DFT results

Crystal  Symmetry  System  Method  Remark  Formation energy (EF = Eg/2) [eV]
ZnAl2O4 spinel  Fd-3m  Li on Zn's site, in the growth that favours it most  r2SCAN with HSE06 band edges  further charges may be stable  0.05